Computed values

ordered Si0.25Ge0.75O2 (Pmm2) by DFT-PBE → unit cell volume (24 atoms) 221.2 Å³
BiHfF7 (P21) by DFT-r2SCAN → unit-cell volume 293.2 Å³, number of formula units Z 2, volume per atom 16.29 Å³
TaCo4Al5 (P4/mmm) by DFT-PBEsol → cell volume V 122.4 Å³, number of formula units Z 1
Ir2CoPtSi2 (P3m1) by DFT-PBEsol → unit-cell volume (12 atoms) 156.6 Å³